Simulation summary

* amorphous Al0.5N0.5, electrons trapped by the film itself, mean across sites: HSE (remark: this method missed its lab check in oxides; a learned potential made the glass) vertical (Franck–Condon) -1 → 0 transition level above the VBM 1.89 eV, vertical transition level (-1 → 0), depth below the conduction band minimum 1.62 eV, vertical (Franck–Condon) -2 → -1 transition level above the VBM 1.86 eV, vertical transition level (-2 → -1), depth below the conduction band minimum 1.66 eV